DFT results

P2_1/m PbTi3O7(100) covered by Fm-3m GeTe(110) was studied in r2SCAN+rVV10 with HSE06 band edges, where its valence band lineup (GeTe measured from PbTi3O7) equals 2.23 eV and its conduction band lineup (GeTe measured from PbTi3O7) equals -0.77 eV.

Ti3Mn2Al (P4/mmm) was studied in DFT (r2SCAN), where its average Bader charge of Ti equals 1.11 e, its average Bader charge of Mn equals -1.30 e and its average Bader charge of Al equals -0.72 e.

Within MS1, NbZrSi2As2 (P4mm) is found to have a ΔEf of -0.65 eV/atom.

Sb3Ga2N4As (R3m) was studied in DFT (r2SCAN) (remark: without LO-TO splitting), where its highest optical phonon frequency at Γ equals 702 1/cm.

HfCu2Te3 (P2_1/m) was studied in DFT (PBEsol), where its average distance from the Te site to its first coordination shell equals 2.632 Å.

Within DFT (r2SCAN), Sr4HfN4 (P-1) is found to have a stiffness coefficient c24 of 8.4 GPa, a stiffness coefficient c25 of -3.4 GPa, a stiffness coefficient c26 of -1.4 GPa, a stiffness coefficient c34 of 9.4 GPa, a stiffness coefficient c35 of -12.5 GPa and a stiffness coefficient c36 of 6.4 GPa.

CoSnGe(110) (F-43m) (film thickness 6.2 Å) was studied in r2SCAN+rVV10, where its work function equals 4.69 eV.

Within r2SCAN+rVV10 shifted to the HSE06 gap, BeTlKBr4 (P2_1/m) is found to have an index of refraction at 589 nm approximately perpendicular to the bc-plane of 1.92, a refractive index along the b axis at 589 nm of 1.94 and a principal refractive index at 589 nm (axis inclined 5° to c) of 1.96.

Zn2Cu6Ca3 (Im-3m) was studied in DFT (r2SCAN), where its shear modulus G equals 28.5 GPa, its modulus of elasticity in tension equals 74.9 GPa, its ν equals 0.31, its D_calc equals 5.49 g/cc, its B equals 66.9 GPa and its elastic anisotropy index Aᵁ equals 0.02.

Ta6CN2 (P-31m) was studied in DFT (PBEsol) (remark: without LO-TO splitting), where its highest optical phonon frequency at Γ equals 711 1/cm.

Within SCAN+rVV10, PbMo3O8 (Immm) is found to have a magnetic moment of 0.33 Bohr magnetons per atom.

Rh4Mg4Ca5(100) (I4/m) (half a plane of Ca termination above Rh) was studied in DFT (r2SCAN), where its direction-averaged surface stress (tensile positive) equals 0.6 N/m.

Within r2SCAN+rVV10, BiPtYb (F-43m) is found to have a d ln μ/d ln V of the magnetic moment μ of -0.78 and a B of 88.9 GPa.

Within r2SCAN+rVV10, a-Ta0.63Al0.24La0.13O2.13 (remark: a learned potential made the glass) is found to have a high-frequency relative permittivity (ε∞) of 3.81 and an εs of 17.1.

Within DFT (r2SCAN), AgPd6Fe (P4/mmm) is found to have a real part of the dielectric function at 633 nm of -13 and an ε2 at 633 nm of 24.

ZrCuSbO5 (P2_1/c) was studied in r2SCAN+rVV10, where its magnetic moment equals 0.00 Bohr magnetons per atom.